| crystal | space group | theory | unit cell volume [Å³] | number of formula units Z |
|---|---|---|---|---|
| Ga3BSb4 | P-4m2, #115 | PBEsol | 204.6 | 1 |